ScGa<sub>2</sub>InN<sub>4</sub> in #65; DFT (r2SCAN); volume of the conventional unit cell 174.6 Å³; number of atoms in the cell 16
Mg<sub>2</sub>SnCdSe<sub>4</sub> in #12; hybrid DFT (HSE06); volume of the conventional unit cell (16 atoms) 364.9 Å³
YZrRe2Os2 in Cmc21; DFT (r2SCAN); volume of the conventional unit cell 422.9 Å³; number of formula units Z 4
FrNbN2 in Fd-3m; rMS-RPBEl; volume of the conventional unit cell 720.3 Å³; number of atoms in the cell 32
Pb<sub>2</sub>CuWO<sub>6</sub> in #12; DFT (r2SCAN); unit-cell volume (20 atoms) 255.6 Å³
CSi3 in P3m1; PET-OMat-S (machine-learned potential); conventional cell volume (4 atoms) 59.06 Å³; volume per atom 14.76 Å³
Ba<sub>3</sub>Sr<sub>3</sub>Se<sub>2</sub>Te<sub>4</sub> in #5; optPBE-vdW; cell volume V 933.9 Å³; number of atoms in the cell 24
columbite-type SnO<sub>2</sub>; PET-OMAD-S (machine-learned potential); volume of the unit cell 143.1 Å³; number of formula units Z 4; volume per atom 11.92 Å³
BaOsN<sub>3</sub> in #26; DFT (r2SCAN); volume of the conventional unit cell (10 atoms) 188.1 Å³; volume per atom 18.81 Å³
jeppeite (K<sub>2</sub>Ti<sub>6</sub>O<sub>13</sub>); r2SCANh; volume of the conventional unit cell 528.4 Å³; number of formula units Z 2; volume per atom 12.58 Å³
Nb<sub>2</sub>AlC in #166; r2SCAN+rVV10; unit-cell volume (hexagonal axes, Z = 3) 176.9 Å³
tetragonal MnCuAs in P4/nmm; r2SCAN+rVV10; unit cell volume 88.86 Å³; number of formula units Z 2
orthorhombic ZnSb in Pbca; r2SCAN+rVV10; conventional cell volume (Z = 8) 384.6 Å³
CeIr<sub>2</sub>Ge<sub>2</sub> in #129; SevenNet-l3i5 (machine-learned potential); unit cell volume 184.6 Å³; number of atoms in the cell 10
Cs<sub>2</sub>Sn<sub>4</sub>Se<sub>9</sub> in #1; r2SCAN+rVV10; unit cell volume (Z = 1) 488.6 Å³
La<sub>2</sub>Cu<sub>2</sub>Sn in #65; DFT (r2SCAN); unit cell volume 242.7 Å³; number of atoms in the cell 10; volume per atom 24.27 Å³
CsCl-type LaZn in #221; DFT (r2SCAN); unit-cell volume 52.90 Å³; number of atoms in the cell 2; volume per atom 26.45 Å³
Sc<sub>2</sub>Hf<sub>3</sub>Ge<sub>4</sub> in #14; r2SCAN+rVV10; unit-cell volume 341.6 Å³; number of formula units Z 2; volume per atom 18.98 Å³
Ag<sub>2</sub>AlGaSSe<sub>3</sub> in #1; r2SCAN+D3(BJ)-ATM+SOC; unit cell volume 187.2 Å³; number of formula units Z 1; volume per atom 23.40 Å³
Sr2ZnF6 in Cmce; DFT (r2SCAN); conventional cell volume (36 atoms) 503.3 Å³
Mg(SCN)<sub>2</sub> in #12; DFT (r2SCAN); unit-cell volume (14 atoms) 257.6 Å³
ScCuGa2 in Pnma; DFT (r2SCAN); cell volume 254.6 Å³; number of formula units Z 4
GeSb4Se7 in P-3m1; r2SCAN+rVV10; cell volume (12 atoms) 315.5 Å³
Hf<sub>12</sub>N<sub>13</sub> in #148; DFT (PBEsol); cell volume (hexagonal axes) 879.8 Å³; number of atoms in the cell 75